crystal & space group & theory & C$_V$(298 K) from r2SCAN harmonic phonons [J/(mol K)] \\
\hline
wolframite InTaO4 & P2/c & r2SCAN, harmonic, at constant volume & 112.8 \\
CsPaO$_3$ & Pm$\bar{3}$m & r2SCAN, harmonic, at constant volume & 110.0 \\
CuHgBeAlTe$_4$ & I$\bar{4}$ & r2SCAN, harmonic, at constant volume & 185.6 \\
Ga$_2$Si$_2$O$_7$ & C2/c & r2SCAN, harmonic, at constant volume & 178 \\